Computed values

Q: What does r2SCAN+rVV10 give for the (0001) surface of CrSiTe3 (R-3) (ending in 3 Te over Si)?
A: The cleavage energy per unit area is 18.9 meV/Å^2 and the isotropic part of the surface stress tensor (positive for tension) is 0.1 N/m.

Task: estimate the r2SCAN+rVV10 result for a (101)-oriented C12H12CdN12 surface (P-1) (terminated by a half-occupied layer of N over C, a half-occupied layer of N and C).
Answer: cleavage energy per unit area 18.2 meV/Å^2, filled surface-state level above Ev 0.29 eV and isotropic part of the surface stress tensor (positive for tension) 0.1 N/m